{"compound": "Co1 Hf2 Ni3 Si4", "space_group": "Cm", "method": "PET-OMat-S (machine-learned potential)", "unit cell volume [Å³]": 269.9, "number of formula units Z": 2}
{"compound": "Cd1 Pb2 Sn1 Te4", "space_group": "R3m", "method": "DFT (LDA)", "unit cell volume (hexagonal axes, Z = 3) [Å³]": 725.2, "volume per atom [Å³]": 30.22}
{"compound": "In3 Pt2", "space_group": "P-3m1", "method": "SevenNet-0 (machine-learned potential)", "unit cell volume [Å³]": 104.5, "number of atoms in the cell": 5}
{"compound": "Co1 S4 Sc1 V1", "space_group": "P3", "method": "r2SCAN+rVV10", "unit cell volume [Å³]": 797.6, "number of formula units Z": 6, "volume per atom [Å³]": 18.99}
{"compound": "Ni2 P1 Pd1", "space_group": "Cmcm", "method": "DFT-r2SCAN", "unit cell volume (Z = 4) [Å³]": 189.3}
{"compound": "B2 Gd1 Os2", "space_group": "Fddd", "method": "PBE+U", "unit cell volume (40 atoms) [Å³]": 597.6}
{"compound": "K1 N2 Ta1", "space_group": "I-42d", "method": "DFT-PBEsol", "unit cell volume [Å³]": 289.9, "number of formula units Z": 4, "volume per atom [Å³]": 18.12}
{"compound": "La1 Mo1 P2 Ru1", "space_group": "I-4m2", "method": "DFT-r2SCAN", "unit cell volume (10 atoms) [Å³]": 181.8, "volume per atom [Å³]": 18.18}